Computed values

BaIrAsF in P4/nmm; r2SCAN meta-GGA; interband ε2 (3 eV) 5.4; interband ε2 (5 eV) 3.9
SrHfZrIr2 in I-4m2; r2SCAN meta-GGA; unscreened plasma energy of free electrons 3.32 eV; least unscreened plasma energy over polarisations 3.06 eV; lowest plasmon 10.60 eV; sunlight absorbed by an opaque piece 52 %; daylight through a 10 nm film 30 %; width of hyperbolic range 0.00 eV
indium niobium sulfide InNbS2 in P6_3/mmc; r2SCAN meta-GGA; states at the Fermi level 0.38 per eV per atom
MoSeBr3 in P2/c; r2SCAN+U+rVV10; electrons per atom (filled shells, Mo 4d) 4.8; band centre from the valence band top (filled shells, Mo 4d) -2.98 eV; electrons per atom (filled shells, Se 4p) 3.9; band centre from the valence band top (filled shells, Se 4p) -3.29 eV; electrons per atom (filled shells, Br 4p) 5.3; band centre from the valence band top (filled shells, Br 4p) -2.11 eV
silver antimonide AgSb in Cmcm; r2SCAN+rVV10; permittivity at 633 nm (ε1) -8.0; permittivity at 633 nm (ε2) 16
Ti-Nb compound TiNb in Pm-3m; mBEEF; density of states within about 0.2 eV of the Fermi level 1.932 states/eV per atom; mean Fermi velocity 3.953 10⁵ m/s
La4Ge3S12 in R3c, at 300 K; r2SCAN meta-GGA; lattice thermal conductivity within one 100 nm grain (a) 0.40 W/(m K); lattice thermal conductivity within one 100 nm grain (b) 0.40 W/(m K); lattice thermal conductivity within one 100 nm grain (c) 0.75 W/(m K)
barium gold oxide Ba5Au2O8 in I4/mmm, p-type conduction; HSE06 with spin–orbit coupling; Seebeck coefficient at 900 K (doping 1e+18 per cm³) 780 μV/K; Seebeck coefficient at 900 K (doping 1e+19 per cm³) 581 μV/K; Seebeck coefficient at 900 K (doping 1e+20 per cm³) 384 μV/K; Seebeck coefficient at 900 K (doping 1e+21 per cm³) 195 μV/K
lanthanum rhodium silver arsenide La2Rh3AgAs4 in P-4m2; r2SCAN meta-GGA; electrons per atom (filled shells, La 5d) 2.2; band centre from the Fermi level (filled shells, La 5d) -2.75 eV; electrons per atom (filled shells, La 4f) 0.2; band centre from the Fermi level (filled shells, La 4f) -1.82 eV; electrons per atom (filled shells, Rh 4d) 8.3; band centre from the Fermi level (filled shells, Rh 4d) -2.71 eV
cerium yttrium nitride CeY2N3 in P-3m1; r2SCAN meta-GGA; electrons per atom (filled shells, N 2p) 4.1; band centre from the Fermi level (filled shells, N 2p) -2.97 eV
manganese telluride Mn5Te8 in F-43m; r2SCAN meta-GGA; density 5.83 g/cm³; energy above competing phases 34 meV/atom; cohesive energy 3.07 eV/atom; states at Fermi level 0.36 per eV per atom
AgZnF6 in R-3; r2SCAN meta-GGA; distance to the next valence band of its spin 0.76 eV
1L-HfSe2 on a Ti(0001) electrode; r2SCAN+rVV10; unrelaxed work of separation 2.529 J/m²; spacing 2.073 Å; work function of the contact 4.745 eV; change of vacuum level on adding the sheet 0.045 eV
NiSiF6 in P-31c; r2SCAN+U; mean spins with what they induce (Ni) 2 μB
Mg-Zn-Ga compound MgZn2Ga3 in Cmmm; r2SCAN meta-GGA; width of hyperbolic range 0.00 eV; mean interband ε2 from 800 to 2500 nm 64
Cd3(SH)S2Cl in Pm; r2SCAN+rVV10; density 4.16 g/cm³; energy above competing phases 35 meV/atom; cohesive energy 2.86 eV/atom
francium copper fluoride Fr2CuF8 in I4/mmm; r2SCAN meta-GGA; mean Bader charge (Fr) 0.96 e; mean Bader charge (Cu) 1.82 e; mean Bader charge (F) -0.47 e
Sc-Pd-Pt-In compound Sc3PdPt2In3 in P-62m; r2SCAN meta-GGA; permittivity at 633 nm (ε1) 2.6; permittivity at 633 nm (ε2) 27
SrPbH2O2ClBr in P3m1, -0.8% uniaxial strain along [11-20]; HSE06 hybrid DFT; lattice constant a 4.202 Å; lattice constant c 10.32 Å; density 4.699 g/cm³; mean distance to the nearest neighbour 1.826 Å; shortest distance from Pb to its first shell of neighbours 2.508 Å; longest distance from Pb to its first shell of neighbours 2.522 Å
scandium ruthenium aluminum silicide Sc3RuAl3Si2 in P-62m; r2SCAN meta-GGA; electrons per atom (filled shells, Sc 3d) 1.9; band centre from the Fermi level (filled shells, Sc 3d) -2.12 eV; electrons per atom (filled shells, Ru 4d) 7.6; band centre from the Fermi level (filled shells, Ru 4d) -2.14 eV; electrons per atom (filled shells, Al 3p) 2.3; band centre from the Fermi level (filled shells, Al 3p) -3.55 eV
Ge, complex of a substitutional Bi dopant and an interstitial F atom; HSE06 hybrid DFT; binding energy (positive if they attract) (Bi_Ge(+1) + F_i(-1) → Bi_Ge–F_i(0)) 0.49 eV
rhombohedral BiFeO3 in R3c; r2SCAN+U+rVV10, with HSE06's ε∞; static dielectric constant 44.3 [expt.: static permittivity = 40 (300 K, at 9.4 GHz)]
vanadium nickel silicide VNiSi2 in Pnnm; r2SCAN meta-GGA; largest atomic moment 1.32 μB; magnetisation 0.00 T; size of the spin polarisation at Fermi level 0.00 %; lead of parallel spins over the best other order -16 meV per magnetic atom
strontium tin oxide SrSnO3 in C2/m; r2SCAN meta-GGA; lowest optical phonon at the zone centre (negative if imaginary) 59.79 cm⁻¹; mean electronic relative permittivity 3.576; long-wavelength refractive index (mean over directions) 1.891